At the r2SCAN meta-GGA level, WMo2Cr intermetallic (space group #99) shows a ρλ product along the least favorable axis of 10.3 ×10⁻¹⁶ Ω m² and a transport spin polarization Pt of -24 %.
At the r2SCAN meta-GGA level, MnFe3 intermetallic (space group #139) shows a ρλ product along the least favorable axis of 12.5 ×10⁻¹⁶ Ω m² and a transport spin polarization Pt of 55 %.
At the r2SCAN meta-GGA level, SrCa2Pd7Pt2 intermetallic (space group #166) shows a ρλ product along the least favorable axis of 20.8 ×10⁻¹⁶ Ω m².
According to r2SCAN meta-GGA, LaRhIn2 intermetallic (space group #63) has a ρλ product along the least favorable axis of 22.0 ×10⁻¹⁶ Ω m².
At the r2SCAN meta-GGA level, Mg8AgZn2 intermetallic (space group #12) shows a ρλ product along the least favorable axis of 14.7 ×10⁻¹⁶ Ω m².
At the r2SCAN meta-GGA level, Ba3LaBi2O9 (space group P-3m1) shows a ρλ product along the least favorable axis of 132 ×10⁻¹⁶ Ω m².
According to r2SCAN meta-GGA, Pt7Sn3 intermetallic (space group #12) has a ρλ product along the least favorable axis of 45.8 ×10⁻¹⁶ Ω m².
At the r2SCAN meta-GGA level, Sc4RuTe (space group P21/m) shows a ρλ product along the least favorable axis of 45.4 ×10⁻¹⁶ Ω m².
At the r2SCAN meta-GGA level, Ta3Ru4Ga (space group P4/mmm) shows a ρλ product along the least favorable axis of 12.5 ×10⁻¹⁶ Ω m².
At the r2SCAN meta-GGA level, CoIrTe6 (cobalt iridium telluride) (space group #148) shows a ρλ product along the least favorable axis of 30.7 ×10⁻¹⁶ Ω m².
At the r2SCAN meta-GGA level, CoPt6Ga intermetallic (space group #123) shows a ρλ product along the least favorable axis of 14.8 ×10⁻¹⁶ Ω m².
According to r2SCAN meta-GGA, La3ScMg2 intermetallic (space group #123) has a ρλ product along the least favorable axis of 28.2 ×10⁻¹⁶ Ω m² and a transport spin polarization Pt of 9 %.
At the r2SCAN meta-GGA level, ScZr2Al intermetallic (space group #63) shows a ρλ product along the least favorable axis of 24.3 ×10⁻¹⁶ Ω m².
At the r2SCAN meta-GGA level, AgGa4Al intermetallic (space group #15) shows a ρλ product along the least favorable axis of 12.6 ×10⁻¹⁶ Ω m².
At the r2SCAN meta-GGA level, SrRh4Ga6 intermetallic (space group #187) shows a ρλ product along the least favorable axis of 22.2 ×10⁻¹⁶ Ω m².
At the r2SCAN meta-GGA level, Ba2CuZn3Ge4 (barium copper zinc germanide) (space group #115) shows a ρλ product along the least favorable axis of 39.7 ×10⁻¹⁶ Ω m².
At the r2SCAN meta-GGA level, Zr3CuZn3 intermetallic (space group #44) shows a ρλ product along the least favorable axis of 42.6 ×10⁻¹⁶ Ω m² and a transport spin polarization Pt of 19 %.
According to r2SCAN meta-GGA, Y2HfN3 (yttrium hafnium nitride) (space group #71) has a ρλ product along the least favorable axis of 18.3 ×10⁻¹⁶ Ω m².
At the r2SCAN meta-GGA level, LaZnGa intermetallic (space group #194) shows a ρλ product along the least favorable axis of 38.9 ×10⁻¹⁶ Ω m².
At the r2SCAN meta-GGA level, Sr5Ag2In intermetallic (space group #140) shows a ρλ product along the least favorable axis of 39.3 ×10⁻¹⁶ Ω m² and a transport spin polarization Pt of 12 %.
According to r2SCAN meta-GGA, Sr3Ni2Si3 (strontium nickel silicide) (space group #63) has a ρλ product along the least favorable axis of 68.4 ×10⁻¹⁶ Ω m².
At the r2SCAN meta-GGA level, BaPt2B (barium platinum boride) (space group #46) shows a ρλ product along the least favorable axis of 33.2 ×10⁻¹⁶ Ω m².
At the r2SCAN+U level, NiAlIrO6 (nickel aluminum iridium oxide) (space group #163) shows a ρλ product along the least favorable axis of 40.3 ×10⁻¹⁶ Ω m² and a transport spin polarization Pt of 81 %.
According to r2SCAN+rVV10, SnNbTe2 (tin niobium telluride) (space group #187) has a ρλ product along the least favorable axis of 77.3 ×10⁻¹⁶ Ω m².
At the r2SCAN meta-GGA level, NiRh4Ir7 intermetallic (space group #2) shows a ρλ product along the least favorable axis of 10.4 ×10⁻¹⁶ Ω m² and a transport spin polarization Pt of -17 %.
At the r2SCAN meta-GGA level, Y5Si3 (yttrium silicide) (space group #140) shows a ρλ product along the least favorable axis of 41.9 ×10⁻¹⁶ Ω m² and a transport spin polarization Pt of 0.0 %.
According to r2SCAN meta-GGA, ZnSr2GeSi2 (space group #194) has a ρλ product along the least favorable axis of 140 ×10⁻¹⁶ Ω m².
At the r2SCAN meta-GGA level, Pt7SnSb2 (space group I4/mmm) shows a ρλ product along the least favorable axis of 29.0 ×10⁻¹⁶ Ω m².
According to r2SCAN meta-GGA, Ca2MnPt3 (space group R-3m) has a ρλ product along the least favorable axis of 34.3 ×10⁻¹⁶ Ω m².
According to r2SCAN meta-GGA, Hf4Ru3Pd intermetallic (space group #47) has a ρλ product along the least favorable axis of 12.9 ×10⁻¹⁶ Ω m².
At the r2SCAN meta-GGA level, ZrNbAg (space group P4/nmm) shows a ρλ product along the least favorable axis of 16.2 ×10⁻¹⁶ Ω m².
According to r2SCAN meta-GGA, HfTiNi4Al2 (space group P-6m2) has a ρλ product along the least favorable axis of 15.9 ×10⁻¹⁶ Ω m².